Calculated properties

When SrCuVTe3 (space group #11) is calculated with r2SCAN+rVV10, the mean Bader effective charge QB of Sr is 1.46 e, the mean Bader effective charge QB of Cu is 0.17 e, the mean Bader effective charge QB of V is 1.18 e and the mean Bader effective charge QB of Te is -0.94 e. When FrLa(SeO4)2 (space group #147) is calculated with r2SCAN meta-GGA, the mean Bader effective charge QB of Fr is 0.94 e, the mean Bader effective charge QB of La is 2.34 e, the mean Bader effective charge QB of Se is 3.00 e and the mean Bader effective charge QB of O is -1.16 e. We ran r2SCAN+rVV10 on C14H13NO7 (space group #4) and found that its mean Bader effective charge QB of C is 0.39 e, its mean Bader effective charge QB of H is 0.09 e, its mean Bader effective charge QB of O is -0.99 e and its mean Bader effective charge QB of N is 0.36 e. When SrZn13 (space group #226) is calculated with r2SCAN meta-GGA, the mean Bader effective charge QB of Sr is 1.39 e and the mean Bader effective charge QB of Zn is -0.11 e. When C14H18N2O3S (space group #2) is calculated with r2SCAN+rVV10, the mean Bader effective charge QB of C is 0.33 e, the mean Bader effective charge QB of H is 0.09 e, the mean Bader effective charge QB of O is -1.21 e, the mean Bader effective charge QB of N is -1.32 e and the mean Bader effective charge QB of S is 0.06 e. When Nb13V3 (space group #38) is calculated with r2SCAN meta-GGA, the mean Bader effective charge QB of Nb is -0.04 e and the mean Bader effective charge QB of V is 0.18 e. When As2TeSeI2 (space group Pm) is calculated with r2SCAN+rVV10, the mean Bader effective charge QB of As is 0.49 e, the mean Bader effective charge QB of Te is -0.02 e, the mean Bader effective charge QB of Se is -0.38 e and the mean Bader effective charge QB of I is -0.29 e. When C10H10CoN12O2 (space group P21/c) is calculated with r2SCAN+rVV10, the mean Bader effective charge QB of Co is 1.40 e, the mean Bader effective charge QB of C is 0.66 e, the mean Bader effective charge QB of O is -1.27 e, the mean Bader effective charge QB of N is -0.73 e and the mean Bader effective charge QB of H is 0.32 e. When Ba2PtS3 (space group Immm) is calculated with r2SCAN+rVV10, the mean Bader effective charge QB of Ba is 1.47 e, the mean Bader effective charge QB of Pt is 0.17 e and the mean Bader effective charge QB of S is -1.03 e. We ran r2SCAN meta-GGA on V6PtAu (space group #200) and found that its mean Bader effective charge QB of V is 0.73 e, its mean Bader effective charge QB of Pt is -2.30 e and its mean Bader effective charge QB of Au is -2.05 e. When Sc3Fe4Ge4 (space group #71) is calculated with r2SCAN meta-GGA, the mean Bader effective charge QB of Sc is 1.55 e, the mean Bader effective charge QB of Fe is -0.04 e and the mean Bader effective charge QB of Ge is -1.12 e. When Sr5PbBr12 (space group #12) is calculated with r2SCAN+rVV10, the mean Bader effective charge QB of Sr is 1.59 e, the mean Bader effective charge QB of Pb is 1.21 e and the mean Bader effective charge QB of Br is -0.76 e. When Zr3Ti3N (space group Fd-3m) is calculated with r2SCAN meta-GGA, the mean Bader effective charge QB of Zr is 0.88 e, the mean Bader effective charge QB of Ti is -0.24 e and the mean Bader effective charge QB of N is -1.93 e. We ran r2SCAN meta-GGA on MnNi2Cu (space group P4/mmm) and found that its mean Bader effective charge QB of Mn is 0.68 e, its mean Bader effective charge QB of Ni is -0.26 e and its mean Bader effective charge QB of Cu is -0.16 e. When Ca2La5Si2 (space group Cmce) is calculated with r2SCAN meta-GGA, the mean Bader effective charge QB of Ca is 0.44 e, the mean Bader effective charge QB of La is 0.49 e and the mean Bader effective charge QB of Si is -1.66 e. We ran r2SCAN meta-GGA on Cu3Se2S (space group #9) and found that its mean Bader effective charge QB of Cu is 0.55 e, its mean Bader effective charge QB of Se is -0.48 e and its mean Bader effective charge QB of S is -0.69 e. When GaTi2V2S8 (space group #44) is calculated with r2SCAN meta-GGA, the mean Bader effective charge QB of Ga is 1.33 e, the mean Bader effective charge QB of Ti is 1.81 e, the mean Bader effective charge QB of V is 1.48 e and the mean Bader effective charge QB of S is -0.99 e. When Hf2ZrAl (space group #123) is calculated with r2SCAN meta-GGA, the mean Bader effective charge QB of Hf is 0.25 e, the mean Bader effective charge QB of Zr is 0.53 e and the mean Bader effective charge QB of Al is -1.04 e. We ran r2SCAN meta-GGA on TiNiC (space group P-62m) and found that its mean Bader effective charge QB of Ti is 1.59 e, its mean Bader effective charge QB of Ni is -0.05 e and its mean Bader effective charge QB of C is -1.54 e. When RhPdGa (space group #107) is calculated with r2SCAN meta-GGA, the mean Bader effective charge QB of Rh is -0.38 e, the mean Bader effective charge QB of Pd is -0.32 e and the mean Bader effective charge QB of Ga is 0.70 e. We ran r2SCAN+rVV10 on C4H10BN3 (space group P21/c) and found that its mean Bader effective charge QB of C is 0.59 e, its mean Bader effective charge QB of H is -0.12 e, its mean Bader effective charge QB of B is 1.86 e and its mean Bader effective charge QB of N is -1.00 e. We ran r2SCAN meta-GGA on Y2ZrGaN (space group #123) and found that its mean Bader effective charge QB of Y is 1.50 e, its mean Bader effective charge QB of Zr is 1.05 e, its mean Bader effective charge QB of Ga is -1.98 e and its mean Bader effective charge QB of N is -2.07 e. When BaCuAuGe2 (space group #119) is calculated with r2SCAN meta-GGA, the mean Bader effective charge QB of Ba is 1.27 e, the mean Bader effective charge QB of Cu is -0.03 e, the mean Bader effective charge QB of Au is -0.74 e and the mean Bader effective charge QB of Ge is -0.25 e. When FePd12Ga3 (space group #123) is calculated with r2SCAN meta-GGA, the mean Bader effective charge QB of Fe is 0.86 e, the mean Bader effective charge QB of Pd is -0.24 e and the mean Bader effective charge QB of Ga is 0.68 e. We ran r2SCAN+rVV10 on C22H24N2O8 (space group P-1) and found that its mean Bader effective charge QB of C is 0.39 e, its mean Bader effective charge QB of H is 0.16 e, its mean Bader effective charge QB of O is -1.25 e and its mean Bader effective charge QB of N is -1.30 e. We ran r2SCAN meta-GGA on Hf12In3Bi (space group #123) and found that its mean Bader effective charge QB of Hf is 0.44 e, its mean Bader effective charge QB of In is -1.29 e and its mean Bader effective charge QB of Bi is -1.42 e. When Sc2Pd5Si3 (space group #36) is calculated with r2SCAN meta-GGA, the mean Bader effective charge QB of Sc is 1.64 e, the mean Bader effective charge QB of Pd is -0.83 e and the mean Bader effective charge QB of Si is 0.28 e. When melilite-type Ba2FeGe2O7 is calculated with r2SCAN+U, the mean Bader effective charge QB of Ba is 1.65 e, the mean Bader effective charge QB of Fe is 1.43 e, the mean Bader effective charge QB of Ge is 2.40 e and the mean Bader effective charge QB of O is -1.36 e. When C20H20O6 (space group P-1) is calculated with r2SCAN+rVV10, the mean Bader effective charge QB of C is 0.25 e, the mean Bader effective charge QB of H is 0.12 e and the mean Bader effective charge QB of O is -1.22 e. When K2PbZrS4 (space group P2/m) is calculated with r2SCAN+rVV10, the mean Bader effective charge QB of K is 0.80 e, the mean Bader effective charge QB of Pb is 1.06 e, the mean Bader effective charge QB of Zr is 2.20 e and the mean Bader effective charge QB of S is -1.22 e. When NiPd2Sb2 (space group #72) is calculated with r2SCAN meta-GGA, the mean Bader effective charge QB of Ni is -0.17 e, the mean Bader effective charge QB of Pd is -0.32 e and the mean Bader effective charge QB of Sb is 0.41 e. When Fe2Pd6Au (space group #12) is calculated with r2SCAN meta-GGA, the mean Bader effective charge QB of Fe is 0.85 e, the mean Bader effective charge QB of Pd is -0.22 e and the mean Bader effective charge QB of Au is -0.40 e.